| Formula | Space group | Theory | Result |
|---|---|---|---|
| layered perovskite calcium pyroniobate | P21 | r2SCAN | conduction-band Fröhlich electron–phonon coupling constant 4.25; stabilisation energy of the electron polaron 314 meV; effective LO phonon energy ħω_LO 71 meV |
| CaCu2SiSe4 | I-42m | r2SCAN | conduction-band Fröhlich electron–phonon coupling constant 0.461; stabilisation energy of the electron polaron 12 meV; polaronic electron mass 0.20 m₀; hole Fröhlich coupling constant 0.929; E_b (hole polaron) 25 meV; effective mass of the hole polaron 0.89 m₀ |
| calcium metagermanate wollastonite | - | r2SCAN | conduction-band Fröhlich electron–phonon coupling constant 2.14; stabilisation energy of the electron polaron 139 meV; polaronic electron mass 0.70 m₀; hole Fröhlich coupling constant 9.65; effective LO phonon energy ħω_LO 63 meV |
| ZnScInS4 | Imma | r2SCAN | conduction-band Fröhlich electron–phonon coupling constant 1.01; stabilisation energy of the electron polaron 43 meV; polaronic electron mass 0.57 m₀; hole Fröhlich coupling constant 1.38; E_b (hole polaron) 58 meV; effective LO phonon energy ħω_LO 41 meV |
| Zn3BeO4 | I-42m | r2SCAN | conduction-band Fröhlich electron–phonon coupling constant 1.03; stabilisation energy of the electron polaron 80 meV; polaronic electron mass 0.35 m₀; hole Fröhlich coupling constant 2.39; E_b (hole polaron) 190 meV; effective LO phonon energy ħω_LO 77 meV |
| Ba2HfZrN4 | P4mm | r2SCAN | conduction-band Fröhlich electron–phonon coupling constant 1.40; stabilisation energy of the electron polaron 67 meV; polaronic electron mass 0.52 m₀; effective LO phonon energy ħω_LO 48 meV |
| Cs3AlO3 | P21/c | r2SCAN | conduction-band Fröhlich electron–phonon coupling constant 3.70; stabilisation energy of the electron polaron 115 meV; polaronic electron mass 1.1 m₀; hole Fröhlich coupling constant 22.2; effective LO phonon energy ħω_LO 29 meV |
| Te2SO4F6 | P212121 | r2SCAN | conduction-band Fröhlich electron–phonon coupling constant 9.87; effective LO phonon energy ħω_LO 46 meV |